At the DFT-HSE06 level, Bi4CrTe7 (C2/m) (+1.6% biaxial strain in (010), no Poisson relaxation) shows a magnetic moment per atom of 0.33 μ_B/atom.

At the DFT-r2SCAN level, In4O9Sr3 (R32) shows a magnetic moment per atom of 0.00 μ_B/atom.

At the r2SCAN+U+rVV10 level, Ba2FeCl6 (P21/c) shows a magnetic moment per atom of 0.00 μ_B/atom.

At the HISS level, RaCrS2 (P4/nmm) (+1.5% biaxial strain in the (001) plane) shows a magnetic moment per atom of 1.00 μ_B/atom.

At the DFT-r2SCAN level, BaHoLi3O4 (C2/m) (remark: 4f moments left out) shows a magnetic moment per atom of 0.00 μ_B/atom.

According to DFT-r2SCAN, AlMn2V (Fm-3m) has a magnetic moment per atom of 1.04 μ_B/atom. In the lab, it shows a saturation moment per atom of 0.5 μB (L2_1 Heusler).

According to DFT-r2SCAN, Fe6NbV5 (Cmmm) has a magnetic moment per atom of 0.44 μ_B/atom.

According to r2SCAN+rVV10, FeLa2RhTe6 (P-1) has a magnetic moment per atom of 0.00 μ_B/atom.

According to AM05, InMn (P6/mmm) has a magnetic moment per atom of 1.39 μ_B/atom.

According to DFT-r2SCAN, CeIr3 (P6_3/mmc) has a magnetic moment per atom of 0.02 μ_B/atom.

At the DFT-r2SCAN level, Cs2Li2O4Pu (C2/m) shows a magnetic moment per atom of 0.00 μ_B/atom.

According to DFT-r2SCAN, Cu4Na2S3 (C2/m) has a magnetic moment per atom of 0.00 μ_B/atom.

According to DFT-r2SCAN, CuAu-I-type MnPd has a magnetic moment per atom of 0.00 μ_B/atom.

At the r2SCAN+rVV10 level, Mg2GeS4 (Imma) shows a magnetic moment per atom of 0.00 μ_B/atom.

According to rev-vdW-DF2, Mn3Pt (P63/mmc) (on the lattice of Mn3Pb) has a magnetic moment per atom of 3.09 μ_B/atom.

According to DFT-HSE06, Cr5CuSe8 (F-43m) (+2.4% biaxial strain parallel to (001)) has a magnetic moment per atom of 1.07 μ_B/atom.

According to r2SCAN+U, CuSO4 (copper sulfate) (P-1) has a magnetic moment per atom of 0.00 μ_B/atom.

At the DFT-r2SCAN level, Y2CrB6 (Pbam) shows a magnetic moment per atom of 0.00 μ_B/atom.

At the rev-vdW-DF2 level, HfTe6TiV (P3m1) shows a magnetic moment per atom of 0.13 μ_B/atom.

According to r2SCAN+rVV10, Cl6Pb4Se (Cm) has a magnetic moment per atom of 0.00 μ_B/atom.

At the r2SCAN+U level, Fe5O12Ti3 (P1) shows a magnetic moment per atom of 0.20 μ_B/atom.

At the DFT-r2SCAN level, ordered Ta0.5Nb0.5O2 (I4_1) shows a magnetic moment per atom of 0.00 μ_B/atom.

According to r2SCAN+rVV10, CeCsS3Zn (Cmcm) has a magnetic moment per atom of 0.00 μ_B/atom.

According to DFT-r2SCAN, ZrGe3 (Cmcm) has a magnetic moment per atom of 0.00 μ_B/atom.